Formula	Symmetry	Method	Result	experiment
V5Mo4	I4/mmm	r²SCAN	shear modulus 54.3 GPa; Young's modulus E 151 GPa; Poisson's ratio 0.39; crystallographic density D_x 8.30 g/cm^3; bulk modulus B 228 GPa; universal anisotropy factor A_U 2.1	-
Ag2In2GeO6	C2/m	r²SCAN	shear modulus 30.8 GPa; Young's modulus E 83.0 GPa; Poisson's ratio 0.35; crystallographic density D_x 6.37 g/cm^3; bulk modulus B 74.0 GPa; universal anisotropy factor A_U 16	-
ZrNiSi2	Cmcm	r²SCAN	shear modulus 79 GPa; Young's modulus E 206 GPa	-
Ca2Co2Ge2N	C2/m	r²SCAN	shear modulus 52.4 GPa; Young's modulus E 130 GPa; Poisson's ratio 0.24; crystallographic density D_x 5.19 g/cm^3; bulk modulus B 82.4 GPa; universal anisotropy factor A_U 0.71	-
Eu2(C4O4)2(C2O4)·4H2O	P21/c	r2SCAN+rVV10	shear modulus 16.1 GPa; Young's modulus E 40.2 GPa; Poisson's ratio 0.24; crystallographic density D_x 2.85 g/cm^3; bulk modulus B 24.9 GPa; universal anisotropy factor A_U 1.8	-
LaPd2Al9	I41/amd	r²SCAN	shear modulus 43.3 GPa; Young's modulus E 114 GPa; Poisson's ratio 0.31; crystallographic density D_x 4.79 g/cm^3; bulk modulus B 101 GPa; universal anisotropy factor A_U 0.49	-
Nb3Mn3N	I41md	r²SCAN	shear modulus 120 GPa; Young's modulus E 287 GPa; Poisson's ratio 0.19; crystallographic density D_x 7.73 g/cm^3; bulk modulus B 156 GPa; universal anisotropy factor A_U 0.03	-
NaSr4B3N6	Im-3m	r²SCAN	shear modulus 44.0 GPa; Young's modulus E 111 GPa; Poisson's ratio 0.27; crystallographic density D_x 3.80 g/cm^3; bulk modulus B 79.1 GPa; universal anisotropy factor A_U 0.34	density 3.754 g/cm³ (cubic, calculated from X-ray cell)
B19 TiAu	Pmma	r²SCAN	shear modulus 54 GPa	-
Ba6PS4	Cmcm	r2SCAN+rVV10	shear modulus 19.8 GPa; Young's modulus E 50.4 GPa; Poisson's ratio 0.27; crystallographic density D_x 4.31 g/cm^3; bulk modulus B 36.8 GPa; universal anisotropy factor A_U 0.43	-
Mg4Zn2Ga5	P2/m	r²SCAN	shear modulus 23.0 GPa; Young's modulus E 61.0 GPa; Poisson's ratio 0.33; crystallographic density D_x 4.90 g/cm^3; bulk modulus B 58.9 GPa; universal anisotropy factor A_U 0.28	-
CoGaGe2	Cmcm	r²SCAN	shear modulus 55.7 GPa; Young's modulus E 144 GPa; Poisson's ratio 0.30; crystallographic density D_x 7.65 g/cm^3; bulk modulus B 117 GPa; universal anisotropy factor A_U 0.35	-